HSE06 hybrid DFT run on Ta2Ti2Ir3Rh (Fmmm) finished: unit cell volume = 488.5 Å³, number of atoms in the cell = 32
r2SCAN meta-GGA run on Ca5Fe2N6 (C2/c) finished: unit cell volume (Z = 4) = 734.2 Å³
PET-MAD-S 1.6 (machine-learned potential) run on In₇P₄As₃ (Cm) finished: unit cell volume (Z = 2) = 751.4 Å³
DFT (PBEsol) run on Na2CdBr4 (Cmmm) finished: unit cell volume (Z = 2) = 405.4 Å³, volume per atom = 28.96 Å³
DFT (PBEsol) run on Pb4Zn2S3Se3 (C2/m) finished: unit cell volume = 574.7 Å³, number of formula units Z = 2
r2SCAN meta-GGA run on ScPdCuSi2 (I-4m2) finished: unit cell volume = 152.7 Å³, number of formula units Z = 2, volume per atom = 15.27 Å³
r2SCANh run on Cs₂CuVO₅ (cesium copper vanadium oxide) (P2₁/m) finished: unit cell volume = 362.3 Å³, number of formula units Z = 2
DFT (PBEsol) run on Al₃GaN₄ (aluminum gallium nitride) (Pm) finished: unit cell volume = 85.51 Å³, number of formula units Z = 1
PET-MAD-S 1.6+D3(BJ) (machine-learned potential) run on β-NaFeO2-type zinc germanium nitride finished: unit cell volume = 179.7 Å³, number of atoms in the cell = 16, volume per atom = 11.23 Å³
PBE+U run on V2Bi2Ga2O9 (Pbam) finished: unit cell volume = 423.0 Å³, number of formula units Z = 2, volume per atom = 14.10 Å³
r2SCAN meta-GGA run on suolunite (Ca2Si2O5(OH)2·H2O) (Fdd2) finished: unit cell volume = 1312 Å³, number of formula units Z = 8, volume per atom = 10.25 Å³
BEEF-vdW run on InGa₂PAs₂ (I-4m2) finished: unit cell volume = 298.7 Å³, number of formula units Z = 2, volume per atom = 24.89 Å³